DFT (PBEsol) predicts that TiNb$_7$ in P4/mmm, No. 123 (remark: without LO-TO splitting) has a highest-frequency Γ mode without LO–TO splitting of 226 1/cm. DFT (r2SCAN) gives Np$_3$S$_5$ in Pnma, No. 62 a magnetic moment of 1.38 μB/atom. DFT (r2SCAN) predicts that scheelite-type NaIO4 in I41/a has a compression modulus of 34 GPa. DFT (r2SCAN) gives RbBe$_2$P$_3$O$_{10}$ in C2/c, No. 15 (T/K = 600) a median phonon mean free path for heat conduction of 2.1 nm, a median phonon group velocity (heat-carrying modes) of 2.3 km/s and a median phonon lifetime (heat-carrying modes) of 0.99 ps. r2SCAN+rVV10 predicts that CuAuF5 in C2/c (remark: elastically unstable) has an elastic tensor component C$_{44}$ of 16.6 GPa, an elastic tensor component C$_{55}$ of 26.1 GPa, an elastic tensor component C$_{66}$ of -0.9 GPa, an elastic tensor component C$_{15}$ of 3.8 GPa, an elastic tensor component C$_{25}$ of 9.0 GPa and an elastic tensor component C$_{35}$ of -5.5 GPa. r2SCAN+U gives mullite-type SmMn$_2$O$_5$ a shear modulus G of 87 GPa and an E-modulus of 223 GPa. r2SCAN+rVV10 gives RbK4I4Br in No. 87 an average Bader charge of Rb of 0.82 e, an average Bader charge of K of 0.83 e, an average Bader charge of I of -0.82 e and an average Bader charge of Br of -0.85 e. r2SCAN with HSE06 band edges predicts that Dy on Ca's site in CaCrO4 in I41/amd (remark: further charges may be stable; Its formation energy is below zero at every Fermi level, so either the crystal takes up this defect in bulk, or a competing phase that would limit it isn't listed) has a ZPL for capture of a valence-band hole (initial charge state 0) of 2.57 eV, a lattice relaxation energy for hole capture by the 0 charge state of 0.84 eV, a mean phonon energy ħω for hole capture at q = 0 of 82 meV, a lower limit of the Huang-Rhys parameter for hole capture at q = 0 of 10.3, a classical activation barrier to radiationless hole capture at a centre of charge 0 of 0.88 eV and a luminescence band maximum for radiative capture of a hole by the defect with charge 0 of 1.72 eV. r2SCAN+rVV10 predicts that Na$_2$InGaSn$_4$ (110) in P2$_1$, No. 4 (remark: may be polar) has a surface formation energy of 0.68 J m⁻². hybrid DFT (HSE06) gives Tl2MoSCl5 in I4mm a theoretical minimum direct band gap of 2.11 eV. DFT (r2SCAN) gives VRhPt2 in Ama2 a resistivity × MFP, worst axis of 21.6 ×10⁻¹⁶ Ω m² and a spin polarization of the current of 50 %. OFR2 predicts that Zr3ScAg4 in I4mm has a heat of formation of -0.16 eV per atom. r2SCAN + SOC gives C$_{21}$H$_{48}$N$_3$NaZn in P1, No. 1 a spin splitting of the valence band of 0.00 meV and a spin splitting of the conduction band of 0.00 meV. DFT (r2SCAN) gives Hf$_6$MnCo$_5$ in Cmmm, No. 65 a mean Hf Bader volume of 14.1 Å³, a mean Mn Bader volume of 17.3 Å³ and a mean Co Bader volume of 17.6 Å³. r2SCAN+rVV10 gives a hexagonal YbSi$_2$(10-11)/tetragonal AlInP$_2$(100) [zincblende (110)] stack a shortest film–substrate distance of 2.59 Å and an interface dipole (ID) of -0.92 eV. r2SCAN + SOC gives AuSr2N in Cmcm, no. 63 (remark: The undoped crystal's own electrons and holes change the coefficient by 10 μV/K or more up to 10²⁰ per cm³ at 300 K, up to 10²⁰ at 600 K and up to 10²¹ at 900 K, and the second set's often at heavier doping and lower temperature too. Those values, of which some even have their sign reversed, hang on the gap, and on giving electrons and holes the same relaxation time. r2SCAN can close a real gap) an intrinsic electrical conductivity divided by the relaxation time at room temperature of 5.5 ×10¹⁸ per Ω m s, an intrinsic electrical conductivity divided by the relaxation time at 600 K of 15 ×10¹⁸ per Ω m s and an intrinsic electrical conductivity divided by the relaxation time at 900 K of 23 ×10¹⁸ per Ω m s.